{"compound": "RbRuAsO6", "space_group": "#149", "method": "DFT (r2SCAN)", "energy offset between the first and second valence bands [eV]": 1.40}
{"compound": "monoclinic Ga2O3", "system": "Zn_{Ga}-C_{O} pair", "method": "PBE0", "(+3/0) CTL above the VBM [eV]": 3.32, "(0/-1) CTL above the VBM [eV]": 3.44, "(-1/-2) CTL above the VBM [eV]": 4.50}
{"compound": "Ba3Sc2O5Se", "space_group": "#123", "method": "DFT (r2SCAN)", "cell volume per atom [Å³ per atom]": 18}
{"compound": "Ca15GeSe6S10", "space_group": "Im-3m", "system": "P on S's site", "method": "r²SCAN+rVV10, against HSE06's band edges", "depth of the impurity acceptor level above the top of the valence band [eV]": 0.95, "distance of the deepest charge transition level from the closer band edge [eV]": 0.95}
{"compound": "BaB2TeO6", "space_group": "#148", "method": "r²SCAN shifted to the HSE06 gap", "photon energy at which the direct absorption coefficient reaches 1 μm⁻¹ [eV]": 3.83, "calculated absorption onset energy minus bandgap [eV]": 0.00, "photon energy at which the direct absorption coefficient reaches 10 μm⁻¹ [eV]": 4.00, "direct optical absorption coefficient α at λ = 589 nm [per μm]": 0.00, "ideal solar cell efficiency η (thickness L = 0.5 μm, direct absorption) [%]": 0.2}
{"compound": "V2GeN", "space_group": "#194", "method": "DFT (r2SCAN)", "unscreened Drude plasma frequency ħω_p [eV]": 3.46, "smallest eigenvalue of the unscreened plasma frequency tensor [eV]": 2.79, "ħω of the lowest plasmon [eV]": 17.05, "Q_LSP (−ε′/ε″) at 633 nm": 0.25, "absorptance averaged over the solar spectrum in the opaque limit [%]": 41, "luminous transmittance of a 10 nm thick film [%]": 29}
{"compound": "ZnGaAlS3O", "space_group": "#1", "method": "DFT (r2SCAN)", "cell volume per atom [Å³ per atom]": 19}
{"compound": "Ba2LaTaO6", "space_group": "R-3", "system": "-0.75% uniaxial strain along [1-100]", "method": "G0W0+BSE", "remark": "doubtful", "binding energy of the lowest zero-momentum exciton [eV]": 0.606, "589 nm refractive index with excitonic contributions included": 2.204}
{"compound": "K2CaH3F", "space_group": "Immm", "method": "hybrid DFT (HSE06)", "calculated band-gap energy [eV]": 4.4}
{"compound": "BaHCl3", "space_group": "#14", "method": "r²SCAN+rVV10", "electron effective mass for density of states calculations [m_0]": 0.51, "effective DOS Nc (T = 300 K) [per cm³]": 9.2e+18, "gap to the next-higher conduction band [eV]": 0.37, "hole effective mass mh* [m_0]": 6.0, "DOS effective mass m*_DOS (holes) [m_0]": 6.8, "NV (300 K) [per cm³]": 4.4e+20}
{"compound": "La2MgRuO6", "space_group": "#148", "method": "r²SCAN and HSE06", "εs": 26}
{"compound": "thiospinel CuIr2S4", "space_group": "#227", "method": "DFT (r2SCAN)", "avg. on-site spring constant k of Cu [N/m]": 72, "avg. on-site spring constant k of Ir [N/m]": 246, "avg. on-site spring constant k of S [N/m]": 187}
{"compound": "Ba2Sr2In2N", "space_group": "#141", "method": "DFT (r2SCAN)", "Ba 5d projected DOS at the Fermi level (states/eV per Ba atom)": 0.63, "Sr 4d projected DOS at the Fermi level (states/eV per Sr atom)": 0.31, "In 5s projected DOS at the Fermi level (states/eV per In atom)": 0.013, "In 5p projected DOS at the Fermi level (states/eV per In atom)": 1.04, "N 2p projected DOS at the Fermi level (states/eV per N atom)": 0.16}
{"compound": "CsAcMnSe3", "space_group": "#63", "method": "DFT (r2SCAN)", "TN [K]": 32, "TMF [K]": 112, "paramagnetic Curie–Weiss temperature [K]": -145, "magnon bandwidth [meV]": 13, "maximum spin wave speed c_max [km s⁻¹]": 9.1, "minimum magnon velocity v_min [km s⁻¹]": 0.21}
{"compound": "Ag10In3SnSb2", "space_group": "#6", "system": "neutral point defect V_{Sb} (next to 5 Ag, 2 In and 2 Sn), supercell size: 32 atoms, reference: pure elements", "method": "DFT (r2SCAN)", "defect formation enthalpy ΔHf [eV]": 0.7}
{"compound": "Ag4Cu6F19", "space_group": "#197", "method": "DFT (r2SCAN)", "closest Cu–F contact distance [Å]": 1.88, "closest Ag–F contact distance [Å]": 2.32}